DFT results

Sc2Mg3Ru (space group No. 123) was studied in r²SCAN, where its DOS at E_F equals 0.41 per eV per atom. Within r²SCAN+rVV10, C4H6Ag2Mo4N6O13 (space group No. 2) is found to have a second-order elastic constant C44 of 18.8 GPa, a second-order elastic constant C55 of 25.6 GPa, a second-order elastic constant C66 of 16.8 GPa, a second-order elastic constant C14 of -8.2 GPa, a second-order elastic constant C15 of 13.3 GPa and a second-order elastic constant C16 of -4.1 GPa. Sr2PdLi (space group No. 123) was studied in SCAN, where its atomic volume equals 30.7 Å³/atom. Within r²SCAN, Zr4TiNi (space group No. 124) is found to have an unscreened plasma frequency of 2.20 eV, a root-mean-square Fermi velocity of 1.60 ×10⁵ m/s, a product of electrical resistivity ρ and carrier mean free path λ of 18.6 ×10⁻¹⁶ Ω m², a minimum plasma frequency of 1.89 eV, a max. plasma freq. of 2.71 eV and a ρ_0λ along the best axis of 13.6 ×10⁻¹⁶ Ω m². Within DD-RSH-CAM, V_Zn in ZnBeGe2N4 (space group No. 82) is found to have an ε(0/−) − E_v of 1.68 eV, an E_c − ε(0/−) of 2.69 eV, an ε(−/2−) − E_v of 2.20 eV and an E_c − ε(−/2−) of 2.16 eV. Within r²SCAN, MgIr5Ga4 (space group P4/mmm) is found to have an average imaginary part of the interband relative permittivity (800–2500 nm) of 23. C6H6Br2 (space group No. 154) was studied in r²SCAN+rVV10, where its V_zz at the Br nucleus equals 99.5 ×10²¹ V/m², its electric field gradient asymmetry η at the bromine nucleus equals 0.01, its magnitude of the Br quadrupole coupling constant equals 742 MHz and its highest nuclear quadrupole resonance frequency of bromine equals 371 MHz. Interstitial O in moganite (SiO2) (space group C2/c) was studied in HSE, where its ε(+/0) − E_v equals 0.94 eV, its E_c − ε(+/0) equals 6.83 eV, its ε(0/−) − E_v equals 3.93 eV, its E_c − ε(0/−) equals 3.85 eV, its ε(−/2−) − E_v equals 4.60 eV and its E_c − ε(−/2−) equals 3.17 eV.